Hf4ZrC2N3 (space group Imm2) by MACE-MPA-0 (machine-learned potential) -> unit cell volume 241.4 Å³, number of formula units Z 2
MoSiO4 (space group C2/m) by r2SCAN -> volume of the conventional unit cell (Z = 4) 252.0 Å³
FeHfZrS5 (space group C2/m, #12) by HSE06+D3 -> unit cell volume (Z = 4) 640.0 Å³
Mn5Co4Pd (space group P4/mmm, #123) by PET-OMat-S (machine-learned potential) -> unit cell volume 123.2 Å³, number of atoms in the cell 10, volume per atom 12.32 Å³